Computed values

With r2SCAN meta-GGA, we obtain for TiVSi2 in Pmn21 a cell volume per atom of 13.8 Å³/atom.
With r2SCAN meta-GGA, we obtain for orthorhombic Hf3SiN in Cmcm, no. 63 an E_form of -1.25 eV atom⁻¹.
Calculations on the GaP(110) (F-43m)/Bi2Te2S(0001) (R-3m) heterojunction with r²SCAN+rVV10 with HSE06 band edges yield a band offset VBM(GaP) − VBM(Bi2Te2S) of -0.101 eV and a band offset CBM(GaP) − CBM(Bi2Te2S) of 1.88 eV.
Calculations on hexagonal ScCu2Ga3 in P6/mmm, no. 191 with HSE06 hybrid DFT (remark: without LO-TO splitting) yield a highest optical phonon frequency at Γ of 308 cm^-1.